Simulation summary

Compound  Space group  Case  Theory  Remark  γ_surf [J/m^2]
AuY2  Pnma, #62  (210) slab  r²SCAN  -  1.16
CuHf3InIr2Sb2  Imm2, #44  (132) slab  PBEsol  may be polar  1.86
Sc5Si2Te  I4/mcm, #140  (001) slab, terminated by a half layer of Te over 2 Sc  r²SCAN  -  0.77
Co5GaMn6  Cmmm, #65  (010) slab  r²SCAN  -  2.02
Mg3Pt2Rh  P-3m1, #164  (10-10) slab, 11.4 Å thin film  optB88-vdW  doubtful: it includes the strain energy of another functional's geometry  1.81
Be2SeTe  I-42d, #122  (110) slab  r2SCAN+rVV10  -  0.62
AlO6SrTiY  R3, #146  (10-14) slab  r²SCAN  -  1.44
Au2SrYZn2  P-3m1, #164  (11-20) slab, 6.8 Å thin film  HSEsol  doubtful: it includes the strain energy of another functional's geometry  1.13